Calculated properties

With sX-LDA, we obtain for the (100) surface of CaAl2Te4 in I422 (8.0 Å film) a CBM depth below vacuum of 3.89 eV. With HSE, we obtain for a (001)-oriented Ti4Gd2O11 surface in No. 15 (top layer 2 O, then GdTiO, from the bulk band edges) a CBM depth below vacuum of 2.66 eV. Calculations on a (101)-oriented VTaO5 surface in No. 85 (top layer O, then half a layer of O and O, from the bulk band edges) with r²SCAN yield a CBM depth below vacuum of 6.53 eV. With r²SCAN, we obtain for a two-dimensional structure of ordered InTe0.5S0.5 (remark: doubtful) a CBM depth below vacuum of 4.66 eV. With HSE, we obtain for a (110)-oriented antifluorite Rb2Se surface in No. 225 (top layer half a layer of Rb2Se, then Rb2Se, from the bulk band edges) a CBM depth below vacuum of 1.36 eV. With rVV10, we obtain for a two-dimensional structure of SnGeIn4Te8 in No. 12 (2 layers) a CBM depth below vacuum of 5.12 eV. Calculations on a (20-1)-oriented ZrCuAgTe3 surface in No. 12 (top layer Te, then Te and Zr, from the bulk band edges) with r2SCAN+rVV10 yield a CBM depth below vacuum of 4.44 eV. With HSE, we obtain for a (110)-oriented fergusonite NbGdO4 surface (9.6 Å film) a CBM depth below vacuum of 1.21 eV. With HSE06+D3, we obtain for a two-dimensional structure of In8TeS2Se5 in No. 6 (1 layer) (remark: doubtful) a CBM depth below vacuum of 4.00 eV. With r2SCAN+rVV10, we obtain for a (010)-oriented HgCu2SiTe2Se2 surface in No. 42 (top layer half a layer of Cu, then Te, from the bulk band edges) a CBM depth below vacuum of 5.11 eV. Calculations on the (101) surface of BiSeBr in Pnma (ending in Br over Br and Bi, from the bulk band edges) with HSE yield a CBM depth below vacuum of 4.31 eV. With r²SCAN, we obtain for a (010)-oriented Zn3HgSTe3 surface in No. 38 (21.2 Å film) a CBM depth below vacuum of 4.90 eV. Calculations on a (11-20)-oriented Zn4HgSTe4 surface in No. 160 (8.5 Å film) with GGA-PBEsol yield a CBM depth below vacuum of 3.80 eV. Calculations on a (11-1)-oriented Zn2Si2SbAs3 surface in No. 5 (top layer ZnSiSbAs, then ZnAs, from the bulk band edges) with r²SCAN yield a CBM depth below vacuum of 3.98 eV. With r2SCAN+U, we obtain for a (010)-oriented Co3Cr4P6O24 surface in No. 2 (top layer O (out of CrO3), then CrO2 (out of CrO3) and P, from the bulk band edges) a CBM depth below vacuum of 4.15 eV. Calculations on the (11-20) surface of Y2PdAs2 in P63mc (6.4 Å film) with GGA-PBEsol yield a CBM depth below vacuum of 3.88 eV. Calculations on the (100) surface of Cs2PtCl4 in P4/mmm (ending in half a plane of Cs over 2 Cl, from the bulk band edges) with HSE yield a CBM depth below vacuum of 1.50 eV. With HSE, we obtain for a (11-1)-oriented Al2Ag2Te3S surface in No. 5 (top layer S, then AgAlTe, from the bulk band edges) a CBM depth below vacuum of 3.82 eV. With r²SCAN, we obtain for a (010)-oriented Ti2PtBa4O10 surface in No. 64 (top layer BaO, then Ti, from the bulk band edges) a CBM depth below vacuum of 0.88 eV. With r²SCAN, we obtain for the (001) surface of Sr2TmTaO6 in P21/c (ending in 2 O over TmTa, from the bulk band edges) (remark: 4f levels left out) a CBM depth below vacuum of 1.59 eV. With r²SCAN, we obtain for the (001) surface of La2Zn2SbAsO2 in P4mm (ending in half a plane of Sb over 2 Zn, from the bulk band edges) a CBM depth below vacuum of 4.69 eV. With HSE, we obtain for a (001)-oriented monoclinic Na2CO3 surface (top layer half a layer of Na, then 2 O, from the bulk band edges) a CBM depth below vacuum of -1.10 eV.